{"formula": "Sr2MgCu2", "sg": "#71", "xc": "r2SCAN+rVV10", "unit cell volume (Z = 2) [Å³]": 261.0}
{"formula": "CdZnS2", "sg": "P3m1", "xc": "DFT (PBEsol)", "unit cell volume [Å³]": 87.71, "number of formula units Z": 1, "volume per atom [Å³]": 21.93}